ZrRuCoIn (#216); r²SCAN-L; cell volume (Z = 4): 258.7 Å³
BaLi2AlS4 (I222); HSE06 hybrid DFT; conventional cell volume (16 atoms): 357.2 Å³
Na2HgSnS3Te (#8); GGA-PBEsol; conventional cell volume (16 atoms): 431.9 Å³
MgTe2O5 (#60); r²SCAN+rVV10; unit cell volume (32 atoms): 458.6 Å³
HfTa2Ge2 (#127); MACE-MPA-0 (machine-learned potential); unit cell volume (Z = 2): 172.3 Å³
Ti4AgZn (#123); AM05; conventional cell volume (6 atoms): 96.86 Å³
ThTe (#221); r²SCAN+rVV10; unit-cell volume: 56.86 Å³; number of formula units Z: 1; volume per atom: 28.43 Å³
In6P5Sb (P3m1); TPSS; volume of the conventional unit cell: 333.1 Å³; number of formula units Z: 1
TiTe3 (#11); rVV10; unit cell volume: 227.4 Å³; number of formula units Z: 2; volume per atom: 28.43 Å³
4H-GeC (#186); SCAN; cell volume: 95.67 Å³; number of formula units Z: 4; volume per atom: 11.96 Å³
Mn3Ag4In (I4/mmm); MACE-MPA-0 (machine-learned potential) (remark: not the ground state); unit cell volume: 280.1 Å³; number of atoms in the cell: 16; volume per atom: 17.51 Å³
Ti2VN3 (#139); r2SCAN meta-GGA; unit-cell volume: 112.6 Å³; number of atoms in the cell: 12; volume per atom: 9.380 Å³
Ta2MoB6 (R-3m); GGA-PBE; volume of the unit cell (hexagonal axes): 245.8 Å³; number of atoms in the cell: 27; volume per atom: 9.104 Å³
Nb2RhCu3Al2 (#156); r2SCAN meta-GGA; cell volume: 116.7 Å³; number of atoms in the cell: 8; volume per atom: 14.58 Å³
mullite-type Bi2Ga4O9; r²SCAN+rVV10; volume of the conventional unit cell: 385.5 Å³; number of formula units Z: 2
ordered Li0.5Na0.5TaSe3 (#38); r2SCAN meta-GGA; unit cell volume (20 atoms): 688.8 Å³